According to r2SCAN meta-GGA, AuLa7Pt4 (Cm, no. 8) has a total DOS at the Fermi energy calculated with SOC of 0.81 per eV per atom. At the r2SCAN meta-GGA level, HfLa2Pt4Si3 (P-4m2, no. 115) shows a total DOS at the Fermi energy calculated with SOC of 0.54 per eV per atom and an atomization energy per atom with SOC of 5.97 eV per atom. According to r2SCAN meta-GGA, Pd5SbTi (P4/mmm, no. 123) has a total DOS at the Fermi energy calculated with SOC of 0.36 per eV per atom. According to r2SCAN+rVV10, Bi3N2Sr7 (Cmmm, no. 65) has a total DOS at the Fermi energy calculated with SOC of 0.40 per eV per atom. According to r2SCAN meta-GGA, PdSiTa (Pnma, no. 62) has a total DOS at the Fermi energy calculated with SOC of 0.52 per eV per atom. At the r2SCAN meta-GGA level, CuPt2Y (P4/mmm, no. 123) shows a total DOS at the Fermi energy calculated with SOC of 0.16 per eV per atom and an atomization energy per atom with SOC of 5.38 eV per atom. According to r2SCAN+rVV10, CrCsCuSe2Te (P21/m, no. 11) has a total DOS at the Fermi energy calculated with SOC of 0.27 per eV per atom. At the r2SCAN meta-GGA level, AuCHf2V (P4/mmm, no. 123) shows a total DOS at the Fermi energy calculated with SOC of 0.35 per eV per atom. According to r2SCAN meta-GGA, B6Ta2Zr (P6/mmm, no. 191) has a total DOS at the Fermi energy calculated with SOC of 0.24 per eV per atom and an atomization energy per atom with SOC of 7.23 eV per atom. At the r2SCAN meta-GGA level, Au3Cu2Pt (C2/m, no. 12) shows a total DOS at the Fermi energy calculated with SOC of 0.31 per eV per atom. At the r2SCAN meta-GGA level, Au2CuTa (P4/mmm, no. 123) shows a total DOS at the Fermi energy calculated with SOC of 0.48 per eV per atom. According to r2SCAN meta-GGA, AuO4Pd2 (I41/a, no. 88) has a total DOS at the Fermi energy calculated with SOC of 0.18 per eV per atom. According to r2SCAN meta-GGA, FeMn2Pt9 (P4/mmm, no. 123) has a total DOS at the Fermi energy calculated with SOC of 0.67 per eV per atom and an atomization energy per atom with SOC of 5.21 eV per atom. At the r2SCAN meta-GGA level, AgBiPdPt (F-43m, no. 216) shows a total DOS at the Fermi energy calculated with SOC of 0.45 per eV per atom. According to r2SCAN meta-GGA, Pd7Pt2 (P-31m, no. 162) has a total DOS at the Fermi energy calculated with SOC of 1.72 per eV per atom. According to r2SCAN meta-GGA, CaMg2Au2 (I4/mmm) has a total DOS at the Fermi energy calculated with SOC of 0.41 per eV per atom.